DFT results

We ran r²SCAN on NaHSeO₄ [P2₁/c, No. 14] (at T = 300 K) and found that its lattice thermal conductivity is 1.2 W/(m K), its isotopically pure lattice thermal conductivity is 1.2 W/(m K), its lattice thermal conductivity in 100 nm grains is 1.1 W/(m K), its lattice thermal diffusivity is 0.56 mm²/s and its isochoric heat capacity is 2.15 MJ/(m³ K). When Br replacing Se in VCu₃Se₄ [P-43m, No. 215] (at the chemical potential limit most favorable to the defect) is calculated with r2SCAN with HSE06 band edges, the formation energy with Fermi level at valence band top (charge +1) is 0.39 eV, the formation energy with Fermi level at valence band top (charge 0) is 1.06 eV and the formation energy with Fermi level at valence band top (charge -1) is 2.35 eV. We ran r²SCAN on WPb3S4Se4 [R3m] and found that its median energy of the optical transitions is 2.268 eV. When a (21-31) slab of Pt₅Cs₆ [R-3, No. 148] is calculated with r²SCAN (remark: perhaps lowered by a distortion), the surface energy is 0.3 J/m2. We ran HSE06 on Y replacing Ge in melt-quenched amorphous O₀.₆₆₆₇Ge₀.₃₃₃₃ (remark: this method missed its lab check; a learned potential made the glass) and found that its standard deviation over sites of the vertical level above valence band (charge 0 to -1) is 0.35 eV and its standard deviation over sites of the vertical level above valence band (charge -1 to 0) is 0.19 eV. When TcTi₃Zr₅ [R3, No. 146] (spin-orbit: if heavy) is calculated with r2SCAN with the coupling to phonons, the Sommerfeld coefficient γ in r2SCAN, with any correction for spin-orbit coupling is 47.89 mJ/(mol K²). We ran PET-OMat-S+D3(BJ) (machine-learned potential) on V₂CuScO₇ [C2, No. 5] and found that its bulk modulus is 96 GPa. We ran r²SCAN on BiPt₂Pd₉ [P4/mmm, No. 123] and found that its formation energy is -0.1 eV/atom. When a (11-20) slab of AgLa₃GeS₇ [P6₃, No. 173] (terminated by La over S, from the bulk band edges) is calculated with HSE06, the surface ionization energy is 4.8 eV. We ran r²SCAN on KGeP [P6₃mc, No. 186] and found that its volume is 25 Å³/atom. We ran r2SCAN with HSE06 band edges on Y replacing Ge in zincblende Ge₀.₅Si₀.₅ (at the chemical potential limit most favorable to the defect) and found that its formation energy with Fermi level at valence band top (charge 0) is 4.16 eV and its formation energy with Fermi level at valence band top (charge -1) is 4.56 eV. We ran r2SCAN with HSE06 band edges on Sn replacing Te in alpha-TeO₂ [P4₁2₁2, No. 92] (remark: further charges may be stable) and found that its zero phonon line (hole capture at charge -1) is 2.26 eV, its relaxation energy (hole capture at charge -1) is 0.99 eV, its mean phonon energy (hole capture at charge -1) is 49 meV, its lower bound on the Huang Rhys factor (hole capture at charge -1) is 20.1, its classical barrier to nonradiative capture (hole capture at charge -1) is 0.41 eV and its emission peak if radiative (hole capture at charge -1) is 1.27 eV. When amorphous Ti48La35Hf17 oxide is calculated with r²SCAN (remark: a learned potential made the glass), the static dielectric constant is 25.483. When ordered GaP₀.₈₇₅As₀.₁₂₅ [F-43m, No. 216] is calculated with r²SCAN, the lowest optical phonon at the zone centre (negative if imaginary) is 76.91 cm⁻¹, the mean lattice thermal conductivity at 300 K is 56.17 W/(m K) and the mean lattice thermal conductivity at 300 K with a single isotope of each element is 59.19 W/(m K). We ran r²SCAN on Cu in an interstitial position in melt-quenched amorphous O₀.₆In₀.₄ (site average) (remark: the same calculation in HSE06 failed its lab check; a learned potential made the glass) and found that its transition level above valence band (+3/+2) is 0.27 eV and its transition level above valence band (+2/+1) is 1.26 eV. We ran HSE06 on a (130) slab of C₁₀H₈N₆Se₂Zn [Cmce, No. 64] (terminated by H over H (out of HSe), C (out of C₄H₂N), C, CH (out of C₄H₂N), H, N, HSe, C₃HN (out of C₄H₂N), N, C, C₂H₂N (out of C₄H₂N), H, N, Zn, N and HSe, from the bulk band edges) and found that its surface electron affinity is 2.9 eV. When MoCr₃La₂Sr₂O₁₂ [C2/m, No. 12] is calculated with r2SCAN+U, the energy above hull is 6 meV/atom and the density is 6.25 g/cm³. We ran r²SCAN on AlB2-type ScB2 [P6/mmm] and found that its electron phonon coupling lambda is 0.32, its three lowest branches share of lambda is 36 %, its superconducting temperature is 0.10 K, its superconducting temperature anisotropic is 0.18 K, its superconducting temperature by McMillan's formula is 0.12 K and its superconducting temperature by Allen and Dynes formula is 0.12 K. When Mg8Rh2Cu [C2/m] is calculated with r²SCAN, the formation energy is -0.2 eV/atom. We ran r²SCAN on Al₃Ni₂Nd [P6/mmm, No. 191] and found that its percent change of axes for 1 percent of volume (a) is 0.37 and its percent change of axes for 1 percent of volume (c) is 0.27. When GaLa₃Ge [Pmmn, No. 59] is calculated with r²SCAN, the states at the Fermi level is 0.66 per eV per atom. We ran r²SCAN on a (111) slab of Mn₂ZnSe₄ [Fd-3m, No. 227] (terminated by Mn over Zn) and found that its work function is 3.4 eV. When CuNiCo₄ [P-6, No. 174] is calculated with PBEsol (remark: without LO-TO splitting), the highest zone-center phonon is 304 cm-1. We ran r2SCAN with spin–orbit coupling on SnCaBa₂S₄ [P2/m, No. 10] and found that its undoped Seebeck coefficient (900 K) is -412 μV/K. When YBaF₅ [P4/mmm, No. 123] is calculated with PBEsol, the formation energy is -4.0 eV/atom. We ran r2SCAN+rVV10 on the 119Sn Mössbauer spectrum of Sn5(BF4)F9 [P21/c] and found that its mean isomer shift against CaSnO3 or SnO2 is 3.68 mm/s. We ran r²SCAN on Rh₃Co₃Nb₂ [Pmmm, No. 47] and found that its interband ε2 (3 eV) is 32 and its interband ε2 (5 eV) is 8.6. We ran r2SCAN shifted to the HSE06 gap on Sb₂S₃O₁₂ [R-3, No. 148] and found that its refractive index at 589 nm (across c) is 1.77 and its refractive index at 589 nm (along c) is 1.69. We ran HSE06 on Ce₂OC₂N₄ [C2/c, No. 15] and found that its calculated least direct gap is 3.66 eV. We ran r2SCAN+U shifted to the HSE06 gap on VMgF₆ [C2, No. 5] and found that its refractive index at long wavelengths is 1.58, its electronic permittivity is 2.49, its refractive index at 589 nm is 1.60, its birefringence at long wavelengths is 0.037, its birefringence at 589 nm is 0.039 and its Abbe number is 38. We ran HSE06 on Ti₅HfN₆ [C2/m, No. 12] and found that its calculated band gap is 0.0 eV. We ran r2SCAN+rVV10 on U₃NaRb₃Te₈ [R-3m, No. 166] and found that its calculated band gap is 0.5 eV.